formula & space group & functional & conventional cell volume [Å³] & number of formula units Z \\
\hline
HoAl4 intermetallic & No. 74 & DFT (PBE) & 378.0 & 4 \\